Simulation summary

GFN1-xTB (tight binding) run on WZrS4 in I-4 (remark: doubtful: it relaxed to a cell whose proportions differ from the given one's by over 8%) finished: volume of the unit cell = 298.6 Å³, number of formula units Z = 2
r²SCAN run on TiW3P4 in Pm, no. 6 finished: volume of the unit cell (Z = 1) = 118.2 Å³
AM05 run on Co3GaN in Pm-3m finished: volume of the unit cell (Z = 1) = 50.66 Å³
PET-MAD-S 1.6 (machine-learned potential) run on alpha-zirconium finished: volume of the unit cell (2 atoms) = 47.21 Å³, volume per atom = 23.61 Å³
r²SCAN+rVV10 run on KIn5Cl6 in C2/m, no. 12 finished: volume of the unit cell = 710.9 Å³, number of formula units Z = 2, volume per atom = 29.62 Å³
PBEsol run on Ba2Bi in I4/mmm, no. 139 finished: volume of the unit cell (12 atoms) = 522.4 Å³
LDA run on NbCo in P2/m, no. 10 finished: volume of the unit cell = 80.23 Å³, number of atoms in the cell = 6
r²SCAN-L run on CaTiPt2Al in I-4m2 finished: volume of the unit cell = 193.8 Å³, number of formula units Z = 2